Crystal & Theory & Remark & Result \\
\hline
I-42d AgGaS2(110) on Fd-3m Si(110) & HSE06 & this method missed its lab check & valence band discontinuity ΔEv (positive if higher in the film) -1.20 eV; conduction band discontinuity ΔEc (positive if higher in the film) -0.05 eV \\
rhombohedral BaSiF6 (10-10) on top of cubic antiperovskite Na3OCl (100) & r2SCAN+rVV10 with HSE06 band edges & - & valence band discontinuity ΔEv (positive if higher in the film) -4.46 eV; conduction band discontinuity ΔEc (positive if higher in the film) 2.19 eV \\
cubic CoO (100) on top of orthorhombic Al4CO4 (010) & r2SCAN+rVV10 with HSE06 band edges & - & valence band discontinuity ΔEv (positive if higher in the film) 2.56 eV; conduction band discontinuity ΔEc (positive if higher in the film) 0.96 eV \\
chalcopyrite CuAlTe2 (001) on top of orthorhombic PdSe2 (001) & r2SCAN+rVV10 with HSE06 band edges & - & valence band discontinuity ΔEv (positive if higher in the film) -0.76 eV \\
marcasite-type OsSb2 (010) on top of cubic Si (111) & r2SCAN+rVV10 with HSE06 band edges & - & valence band discontinuity ΔEv (positive if higher in the film) -0.392 eV; conduction band discontinuity ΔEc (positive if higher in the film) -0.623 eV \\
orthorhombic BaZnOS (010) on top of monoclinic BiVO4 (11-1) & r2SCAN+rVV10 with HSE06 band edges & - & valence band discontinuity ΔEv (positive if higher in the film) 1.15 eV; conduction band discontinuity ΔEc (positive if higher in the film) 1.39 eV \\
cubic MgTe2 (100) on top of cubic CuI (110) & r2SCAN+rVV10 with HSE06 band edges & - & valence band discontinuity ΔEv (positive if higher in the film) -0.106 eV; conduction band discontinuity ΔEc (positive if higher in the film) -0.920 eV \\
tetragonal Rb2HgO2 (001) on top of cubic CdS (100) & r2SCAN+rVV10 with HSE06 band edges & - & valence band discontinuity ΔEv (positive if higher in the film) -0.28 eV; conduction band discontinuity ΔEc (positive if higher in the film) 1.00 eV \\
tetragonal AgTaF6 (001) on top of orthorhombic CsCuO (100) & r2SCAN+rVV10 with HSE06 band edges & - & valence band discontinuity ΔEv (positive if higher in the film) -3.87 eV; conduction band discontinuity ΔEc (positive if higher in the film) -0.860 eV \\
α-CaF2 (110) on top of orthorhombic RuSb2 (110), fit 2 & r2SCAN+rVV10 with HSE06 band edges & - & valence band discontinuity ΔEv (positive if higher in the film) -4.73 eV; conduction band discontinuity ΔEc (positive if higher in the film) 4.24 eV \\
rhombohedral CuGaO2 (01-12) on top of cubic InAs (110) & r2SCAN+rVV10 with HSE06 band edges & - & valence band discontinuity ΔEv (positive if higher in the film) -0.708 eV; conduction band discontinuity ΔEc (positive if higher in the film) 1.44 eV \\
ε-ZnO2H2 (001) on top of trigonal SiO2 (01-11) & r2SCAN+rVV10 with HSE06 band edges & - & valence band discontinuity ΔEv (positive if higher in the film) 1.15 eV; conduction band discontinuity ΔEc (positive if higher in the film) -1.79 eV \\